DFT results

crystal & symmetry & theory & result \\
\hline
Al6MnCa & P4/mmm & DFT (LDA) & conventional cell volume (8 atoms) 145.1 Å³ \\
Rh2ZrSc & Fm-3m & PET-OMAD-S (machine-learned potential) & conventional cell volume 267.7 Å³; number of formula units Z 4 \\
BaLi4Sb2 & R-3m & DFT-HSE06 & conventional cell volume (hexagonal axes, Z = 3) 515.5 Å³; volume per atom 24.55 Å³ \\
LaGeTe & Pnma & DFT-PBE & conventional cell volume 355.9 Å³; number of formula units Z 4; volume per atom 29.66 Å³ \\
CdZn4STe4 & Cm & DFT-PBEsol & conventional cell volume 546.5 Å³; number of atoms in the cell 20 \\
HfGa7In9Cu18EuO36 & P3m1 & DFT-r2SCAN & conventional cell volume 918.0 Å³; number of atoms in the cell 72 \\
HgZn3SSe2Te & Pmm2 & Stillinger-Weber (force field) & conventional cell volume 198.5 Å³; number of formula units Z 1 \\
SnSTe & F-43m & TM & conventional cell volume (Z = 16) 1341 Å³ \\